Within DFT (r2SCAN), Y3Pd4Sn4 (#71) is found to have a unit-cell volume (22 atoms) of 475.6 Å³ and a volume per atom of 21.62 Å³.
Within WC, LiLaSe2 (#164) is found to have a unit-cell volume (4 atoms) of 102.8 Å³.
Within GFN1-xTB (tight binding), B4N3P (#25) is found to have a unit-cell volume (8 atoms) of 80.88 Å³ and a volume per atom of 10.11 Å³.
OsF2I2 (Cmmm) was studied in r2SCAN+rVV10, where its unit-cell volume equals 234.0 Å³, its number of formula units Z equals 2 and its volume per atom equals 23.40 Å³.
Rb2Ca2O3(O2)5 (#6) was studied in DFT (r2SCAN), where its unit-cell volume equals 253.5 Å³, its number of formula units Z equals 1 and its volume per atom equals 14.91 Å³.
Within B3LYP, α-diantimony trioxide is found to have a unit-cell volume of 1700 Å³, a number of formula units Z of 16 and a volume per atom of 21.25 Å³.
Fe2Co3PtNi2 (Cmmm) was studied in DFT (PBEsol), where its unit-cell volume (Z = 2) equals 180.4 Å³.
Within DFT (r2SCAN), RbSnO(AsO4) (#33) is found to have a unit-cell volume (Z = 8) of 1020 Å³ and a volume per atom of 15.94 Å³.
Within DFT (PBEsol), AuPb (#11) is found to have a unit-cell volume (Z = 2) of 93.80 Å³ and a volume per atom of 23.45 Å³.
Sc4CuAu3 (Im-3m) was studied in AM05, where its unit-cell volume (Z = 2) equals 291.3 Å³.
AuAgSn2 (P3m1) was studied in DFT (PBEsol), where its unit-cell volume equals 272.9 Å³ and its number of formula units Z equals 3.
TiNb (#25) was studied in hybrid DFT (HSE06) (remark: doubtful: it relaxed to a cell whose proportions differ from the given one's by over 8%), where its unit-cell volume (8 atoms) equals 141.1 Å³ and its volume per atom equals 17.64 Å³.
Al4P2AsSb (#8) was studied in DFT (PBEsol), where its unit-cell volume equals 368.3 Å³ and its number of atoms in the cell equals 16.
Within DFT (r2SCAN), chalcopyrite copper aluminium diselenide (#122) is found to have a unit-cell volume (Z = 4) of 345.0 Å³.
Mg4ZrSiO8 (#12) was studied in DFT (PBEsol), where its unit-cell volume equals 301.1 Å³ and its number of formula units Z equals 2.
Within r2SCAN+U, La3FeO5 (P63mc) is found to have a unit-cell volume (Z = 2) of 316.3 Å³ and a volume per atom of 17.57 Å³.